Calculated properties

When Ni3Pt2Ga8 (Cmmm) is calculated with DFT (r2SCAN), the unit cell volume (26 atoms) is 392.6 Å³.